At the r²SCAN level, La$_{6}$AuSi$_{2}$ [Immm] shows a conventional cell volume (Z = 4) of 1087 Å³.
At the r²SCAN level, HfSnO$_{4}$ [P2$_{1}$2$_{1}$2] shows a conventional cell volume of 144.6 Å³ and a number of formula units Z of 2.
At the DFT-LDA level, chalcopyrite CuInSe$_{2}$ shows a conventional cell volume of 372.2 Å³ and a number of atoms in the cell of 16.
According to r²SCAN, NaTl$_{2}$GaF$_{6}$ [P2$_{1}$] has a conventional cell volume of 320.0 Å³, a number of formula units Z of 2 and a volume per atom of 16.00 Å³.
At the GGA-PBEsol level, Cr2C [Pnnm] shows a conventional cell volume (6 atoms) of 56.97 Å³ and a volume per atom of 9.495 Å³.
According to HSE, Cu$_{2}$SbTe [P$\bar{6}$m2] has a conventional cell volume of 80.35 Å³ and a number of atoms in the cell of 4.
According to r²SCAN, Ta$_{3}$MoNi$_{8}$Ga$_{4}$ [Pm$\bar{3}$m] has a conventional cell volume (Z = 1) of 206.1 Å³.
At the MACE-MPA-0 (machine-learned potential) level, CoNi$_{2}$Al$_{2}$ [I4/mmm] shows a conventional cell volume of 115.9 Å³ and a number of atoms in the cell of 10.
According to r²SCAN, Th$_{2}$(CN$_{2}$)N$_{2}$ [P$\bar{3}$m1] has a conventional cell volume (Z = 1) of 114.9 Å³.
At the r²SCAN level, Mn$_{7}$FePd$_{6}$Ni$_{2}$ [C2] (remark: not the ground state; doubtful: it relaxed to a cell whose proportions differ from the given one's by over 8%) shows a conventional cell volume of 459.1 Å³ and a number of formula units Z of 2.
According to GGA-PBEsol, Rb6H4IBr [C2/m] has a conventional cell volume of 769.5 Å³ and a number of atoms in the cell of 24.
According to PET-OMat-S (machine-learned potential), VCrSnC [P$\bar{3}$m1] has a conventional cell volume of 106.5 Å³ and a number of atoms in the cell of 8.
At the SevenNet-0 (machine-learned potential) level, MgCdGa [I$\bar{4}$m2] shows a conventional cell volume of 144.1 Å³, a number of formula units Z of 2 and a volume per atom of 24.02 Å³.
According to r²SCAN, CaFeN2 [I-42d] has a conventional cell volume (16 atoms) of 198.1 Å³.
At the r²SCAN level, Zr$_{12}$Ti$_{3}$CrRu$_{8}$O$_{4}$ [R$\bar{3}$m] shows a conventional cell volume (hexagonal axes, 84 atoms) of 1336 Å³.
At the PET-MAD-S 1.6 (machine-learned potential) level, Ga$_{5}$ScN$_{6}$ [C2/m] shows a conventional cell volume of 231.6 Å³ and a number of atoms in the cell of 24.